Computed values

r²SCAN+U predicts that a (11-20)-oriented F6GaInV surface (space group P312) (F termination above F, F and InGaV) has a V magnetic moment (topmost sites, within atomic spheres) of 2.19 μ_B.
r²SCAN+U gives the (10-14) surface of CrWF6 (space group R-3) (ending in F over F and CrWF2) a Cr magnetic moment (topmost sites, within atomic spheres) of 3.03 μ_B and a W magnetic moment (topmost sites, within atomic spheres) of 0.83 μ_B.
r²SCAN+U predicts that a (011)-oriented Fe2O5Sr3 surface (space group Immm) (half a layer of O termination above Fe, O and Sr) has a Fe magnetic moment (topmost sites, within atomic spheres) of 3.17 μ_B.
r²SCAN predicts that the (110) surface of Fe2NiPdN (space group P4/mmm) (ending in half a plane of Fe over NiPdN) has a Fe magnetic moment (topmost sites, within atomic spheres) of 2.88 μ_B, a Ni magnetic moment (topmost sites, within atomic spheres) of 0.36 μ_B and a Pd magnetic moment (topmost sites, within atomic spheres) of 0.44 μ_B.
r²SCAN predicts that the (10-11) surface of hcp Sc (space group P63/mmc) (ending in Sc over Sc) has a Sc magnetic moment (topmost sites, within atomic spheres) of 0.60 μ_B.
r²SCAN gives a (010)-oriented Mn2NiP2V surface (space group Pmc2_1) (Mn termination above P) a Mn magnetic moment (topmost sites, within atomic spheres) of 3.59 μ_B and a V magnetic moment (topmost sites, within atomic spheres) of 1.58 μ_B.
r²SCAN predicts that a (001)-oriented CoSnTm surface (space group Pnma) (Tm termination above Sn) (remark: 4f moments left out) has a Co magnetic moment (topmost sites, within atomic spheres) of 1.54 μ_B.
r²SCAN predicts that a (101)-oriented Nb4Si3V surface (space group I4/mcm) (Nb termination above Si) has a V magnetic moment (topmost sites, within atomic spheres) of 1.55 μ_B.
r²SCAN predicts that a (11-1)-oriented F6MgNb surface (space group C2/m) (half a layer of F termination above F) has a Nb magnetic moment (topmost sites, within atomic spheres) of 0.43 μ_B.
r²SCAN predicts that a (001)-oriented As2CePd2 surface (space group I4/mmm) (half a layer of Pd termination above As) has a Ce magnetic moment (topmost sites, within atomic spheres) of 0.92 μ_B.